{"compound": "MgAl4GeN6", "space_group": "P2_1", "system": "vacancy on the N sublattice", "method": "the study of a defect in HSE06 (with r2SCAN's lattice and size correction)", "donor level below the CBM (HSE06) [eV]": 2.45, "acceptor transition level of the defect above the valence band maximum (HSE06) [eV]": 2.99, "depth of the deepest anion vacancy level from the nearest band edge (HSE06) [eV]": 2.36}
{"compound": "ordered AlSb0.5P0.5", "space_group": "I-42d", "system": "interstitial Pd atom", "method": "the study of a defect in HSE06 (with r2SCAN's lattice and size correction)", "donor level below the CBM (HSE06) [eV]": 1.66, "HSE06 energy separation between the deepest defect level and the nearest band edge [eV]": 0.17}
{"compound": "ordered In0.5Ga0.5N", "space_group": "Pmc2_1", "system": "O on the N site", "method": "a hydrogen-like model (on r2SCAN's band mass)", "remark": "a hydrogen-like estimate", "donor level below the CBM (HSE06) [eV]": 0.01, "HSE06 energy separation between the deepest defect level and the nearest band edge [eV]": 0.01}